Computed values

With r²SCAN+U, we obtain for Ba3 Co1 O9 Sb2 [P-3m1, #164] a Bader partial charge averaged over Ba sites of 1.59 e, a Bader partial charge averaged over Co sites of 1.46 e, a Bader partial charge averaged over Sb sites of 3.01 e and a Bader partial charge averaged over O sites of -1.36 e.

With r²SCAN+rVV10, we obtain for C9H9F3N2O3S [P21, #4] a Bader partial charge averaged over C sites of 0.72 e, a Bader partial charge averaged over H sites of 0.20 e, a Bader partial charge averaged over O sites of -1.22 e, a Bader partial charge averaged over N sites of -1.30 e, a Bader partial charge averaged over S sites of 0.05 e and a Bader partial charge averaged over F sites of -0.68 e.